Computed values

Calculations on 2H ε-GaSe with at 2090 nm, r²SCAN carried to HSE06's gap by Miller's rule yield a largest nonlinear optical coefficient d at 2090 nm with all waves polarised in the same direction of 26.09 pm/V, a d_powder(2090 nm) of 18.00 pm/V, a NLO FOM d²/n³ (phase-matched, 2090 nm) of 30.316 pm²/V² and a maximum phase-matched d_eff at 2090 nm of 23.74 pm/V.